First-principles data

With r2SCAN, we obtain for Ir2Ni2Cr (space group Immm, no. 71) a cell volume V (Z = 2) of 124.8 Å³. With MS-PBEl, we obtain for Cu5AgSi (space group P4/mmm) a conventional cell volume of 93.12 Å³ and a number of atoms in the cell of 7. Calculations on NiTm2As2 (space group P6_3/mmc, no. 194) with PBE yield a unit cell volume of 200.3 Å³ and a number of atoms in the cell of 10. With r2SCAN, we obtain for K2ZnSbS4H (space group P-1, no. 2) a unit-cell volume (18 atoms) of 445.7 Å³.